DFT results

Within DFT (r2SCAN), the (201) surface of YNi4Ge2 (P42/mnm) (no spin) is found to have a surface formation energy of 1.64 J m-2.

Within DFT (r2SCAN), c-Zr₃N₄(100) surface (outermost layer half a plane of Zr, subsurface 2 N) is found to have a surface formation energy of 2.10 J m-2.

Within DFT-PBEsol, Ag₂PbMnCl₆(11-20) surface (R-3, #148) (13.3 Å film) is found to have a surface formation energy of 0.18 J m-2.

Within DFT (r2SCAN), FeCo₂Si₆(103) surface (I4/mmm, #139) is found to have a surface formation energy of 1.58 J m-2.